Calculated properties

Q: What does PBEsol+DMFT give for orthorhombic Mn₃B₄ in Immm (ε_biax = -0.8% in the (100) plane)?
A: The electronic heat capacity coefficient is 67.529 mJ/(mol K²).

Task: estimate the r²SCAN result for rhombohedral Ca₂RhGa₃ in R3̄m.
Answer: energy above the convex hull 64 meV per atom, cohesive energy per atom 3.64 eV/atom, N(E_F) 0.40 per eV per atom, bare Sommerfeld coefficient 5.64 mJ/(mol K²) and volumetric mass density 5.74 g/cm^3